DFT results

Crystal, Space group, Theory, Result
WNbSe2Te2, P3m1, rev-vdW-DF2, unit cell volume (12 atoms) 283.4 Å³
Ga₂ScB₃N₆, #156, PW91, unit cell volume (Z = 1) 111.0 Å³
TiNbGe2As2, P4mm, PBEsol, unit cell volume (Z = 1) 98.36 Å³; volume per atom 16.39 Å³
AsGaSe₂Te, #160, PBE+D3(BJ), unit cell volume (hexagonal axes) 353.3 Å³; number of formula units Z 3
Ti₂Se₅S, #6, rev-vdW-DF2, unit cell volume 165.4 Å³; number of atoms in the cell 8
In2HfZn3, P4/mmm, PBEsol, unit cell volume (6 atoms) 112.3 Å³; volume per atom 18.71 Å³
Ca3Au9Al2, Immm, r2SCAN, unit cell volume 572.0 Å³; number of atoms in the cell 28; volume per atom 20.43 Å³
rocksalt CsCl, -, PBEsol, unit cell volume 328.7 Å³; number of atoms in the cell 8
NbNi₃, #69, PET-OMAD-S (machine-learned potential), unit cell volume 190.6 Å³; number of formula units Z 4
YCo2SiAs, Fmm2, PET-OMat-S (machine-learned potential), unit cell volume (20 atoms) 303.3 Å³; volume per atom 15.16 Å³
AuGaTe₂, #122, r2SCAN, unit cell volume 481.4 Å³; number of atoms in the cell 16; volume per atom 30.09 Å³
TlEuMo₂O₈, #60, r2SCAN, unit cell volume 776.6 Å³; number of formula units Z 4